DFT results

Q: What does r2SCAN+D4 give for AlGeS [R-3m, #166]?
A: The total magnetic moment per formula unit is 0.00 μB.

Task: estimate the DFT (PBE) result for tetrahedrite Cu12Sb4S13.
Answer: total magnetic moment per formula unit 0.00 μB

Task: estimate the DFT (PBEsol) result for monoclinic tricobalt tetraselenide.
Answer: total magnetic moment per formula unit 0.22 μB

Task: estimate the DFT (PBEsol) result for Zr3Si2C2 [P-3m1].
Answer: total magnetic moment per formula unit 0.00 μB

Q: What does r2SCAN meta-GGA give for AlTiIrTa [F-43m, #216] (remark: not the ground state)?
A: The total magnetic moment per formula unit is 2.95 μB.

Q: What does r2SCAN+rVV10 give for Ca4As2S [I-42d, #122]?
A: The total magnetic moment per formula unit is 0.00 μB.

Q: What does RPBE give for AlCu2Mo [F-43m, #216] (remark: another spin order may be lower)?
A: The total magnetic moment per formula unit is 1.60 μB.

Q: What does r2SCAN meta-GGA give for Cu2RhMn [P4/mmm, #123]?
A: The total magnetic moment per formula unit is 0.00 μB.

Task: estimate the DFT (PBEsol) result for Mo5V2TaLi4N12 [P321, #150].
Answer: total magnetic moment per formula unit 1.20 μB

Q: What does r2SCAN meta-GGA give for Nb3Ni11TlSb2 [P4/mmm]?
A: The total magnetic moment per formula unit is 0.00 μB.

Task: estimate the DFT (PBEsol) result for Fe6NiGe [P4/mmm] (remark: another spin order may be lower).
Answer: total magnetic moment per formula unit 14.14 μB

Task: estimate the r2SCAN meta-GGA result for Mn2IrPd5 [P4/mmm].
Answer: total magnetic moment per formula unit 0.00 μB

Q: What does r2SCAN meta-GGA give for Sr3V2O8 [R-3]?
A: The total magnetic moment per formula unit is 0.00 μB.

Task: estimate the r2SCAN meta-GGA result for HfAl2N3 [P3m1, #156].
Answer: total magnetic moment per formula unit 0.00 μB

Q: What does DFT (PBEsol) give for alpha-MnTe [P63/mmc] (remark: not the ground state)?
A: The total magnetic moment per formula unit is 4.10 μB.

Task: estimate the rev-vdW-DF2 result for SnNi2S3 [P-3m1] (remark: doubtful).
Answer: total magnetic moment per formula unit 0.26 μB